First-principles data

trigonal Mg2VI6 (space group P-31m, no. 162) was studied in PBEsol+SOC, where its largest spin moment on one atom equals 2.591 μB and its largest orbital moment on one atom, in size equals 0.031 μB.
Within LDA, tetragonal Zn4MnSe4Te (space group I-4, no. 82) is found to have a largest spin moment on one atom of 4.107 μB, a magnetocrystalline anisotropy (positive for an easy axis) of 0.001 meV/atom, a magnetocrystalline anisotropy per volume (positive for an easy axis) of 0.007 MJ/m³ and an orbital moment of the most magnetic element of 0.023 μB.
cubic MoF3 (space group Pm-3m, no. 221) was studied in SCAN, where its largest spin moment on one atom equals 2.538 μB. Measurements on MoF3 (distorted ReO3 type, R-3c) find an ordered moment of 3 μB (for Mo).
The (11-20) surface of Sc6ReO12 (space group R-3) (9.2 Å film) was studied in GGA-PBEsol, where its largest spin moment on one atom equals 0.426 μB.
double perovskite La2FeCoO6(11-20) (space group R-3, no. 148) (10.9 Å film) was studied in r²SCAN+rVV10, where its largest spin moment on one atom equals 3.854 μB.
The neutral point defect V_Ca (site 1 of 2) in orthorhombic Ca3CrN3 (space group Cmcm, no. 63) (28-atom cell) was studied in r²SCAN+rVV10 (remark: doubtful: differences from other cells or methods may come from unequal k-meshes, smearings or other settings), where its largest spin moment on one atom equals 0.705 μB.
A (010)-oriented film of MgLa2IrO6 (about 8 Å thick) was studied in HSE06, where its largest spin moment on one atom equals 0.564 μB.